Compound & Space group & System & Theory & Remark & Cubic forces at classical thermal displacements percent of harmonic & Four phonon percent of heat carrying phonons scattering & Tunnelling percent of conductivity \\
\hline
tetragonal SnCrPdO₆ & P4₂nm, No. 102 & at 600 K & r2SCAN & - & 19 & 6 & 9 \\
monoclinic AuBiO₂ & P2₁/m, No. 11 & at 600 K & r2SCAN+rVV10 & - & 25 & 16 & 12 \\
FeN & F-43m & at 600 K & r2SCAN & These force constants put the top of the spectrum at 581 cm⁻¹, where frozen waves give 616, so the fit is doubtful & 27 & 35 & 0.00 \\
trigonal Ir₂CaP₂ & P3₂21, No. 154 & at 600 K & r2SCAN & - & 23 & 6 & 8 \\
monoclinic MoO₅P & Cc, No. 9 & at 600 K & r2SCAN+U & - & 19 & 30 & 20 \\
orthorhombic VO₂F & Pnma, No. 62 & at 600 K & r2SCAN+rVV10 & - & 22 & 27 & 19 \\
CdIn2GeN4 & I-42m & at 300 K & r2SCAN & - & 16 & 5 & 0.00 \\
cubic Cr₄FeCuSe₈ & F4̄3m, No. 216 & at 300 K & r2SCAN & - & 18 & 5 & 2 \\
rhombohedral TiPdNi₂O₆ & R3, No. 146 & at 300 K & r2SCAN+U & - & 15 & 4 & 2 \\
orthorhombic PdCoZnO₄ & Imma, No. 74 & at 600 K & r2SCAN+U & - & 22 & 11 & 5 \\
monoclinic SnSr₂O₂Se₂ & C2/m, No. 12 & at 600 K & r2SCAN & - & 26 & 19 & 11 \\
rhombohedral Sc₂PtMgO₆ & R3̄, No. 148 & at 600 K & r2SCAN & - & 20 & 6 & 10 \\